Simulation summary

formula & symmetry & functional & result \\
\hline
NaBaLaBr$_6$ & P3, trigonal & MACE-MPA-0 (machine-learned potential) & unit-cell volume 281.9 Å³; number of atoms in the cell 9 \\
FePTe$_3$ & C2/m, monoclinic & rev-vdW-DF2 & unit-cell volume (Z = 4) 486.6 Å³ \\
Co2NiAl3 & P-3m1 & PET-OMat-S (machine-learned potential) & unit-cell volume (6 atoms) 70.71 Å³ \\
RhPdAs & F-43m & DFT-PBEsol & unit-cell volume (12 atoms) 188.7 Å³ \\